HSE06 with spin–orbit coupling gives In0.25Al0.625Ga0.125N/GaN on ZnO(0001) a computed energy gap of the first layer of 3.337 eV and a computed energy gap of the second layer of 3.036 eV.